When the Cd 3d5/2 level in Cd₈Te₇Se [F4̄3m] is calculated with HSE06, the core-level binding energy referenced to the VBM is 402.11 eV.
When SrPbSO₆ [P312] is calculated with HSE06, the calculated smallest direct gap is 3.143 eV.
We ran r2SCAN+rVV10 with HSE06 band edges on TaO₂(110) (P4₂/mnm) on a BaPdS₂(010) (Cmcm) substrate (remark: this method failed a lab check: a barrier's change between two metals on one substrate) and found that its n-type Schottky barrier is 0.407 eV and its p-type Schottky barrier is 0.795 eV.
When wurtz-stannite Cu₂MnSiS₄ is calculated with r²SCAN, the elastic stiffness constant C11 is 126 GPa, the elastic stiffness constant C12 is 61.6 GPa, the elastic stiffness constant C13 is 56.0 GPa, the elastic stiffness constant C22 is 117 GPa, the elastic stiffness constant C23 is 53.0 GPa and the elastic stiffness constant C33 is 149 GPa.